Computed values

Task: estimate the Boltzmann equation in r2SCAN+U result for Sr2Pb2CePrCu3O10 (Cm, No. 8).
Answer: share of the lattice thermal conductivity that is tunnelling between modes at 300 K by the Boltzmann equation in r2SCAN+U 29.76 % and mean width of the phonons, as a share of their frequency, at 300 K by the Boltzmann equation in r2SCAN+U 6.34 %